Crystal	Space group	Theory	Calculated band gap [eV]
U₂Os₂Zn	Immm	r2SCAN	0.00
Zr₃SbO₈	P1	r2SCAN	2.28
C₁₆H₁₈N₄O₄	P1̄	r2SCAN+rVV10	1.92
BiMgMnO₆	P1̄	HSE06	1.29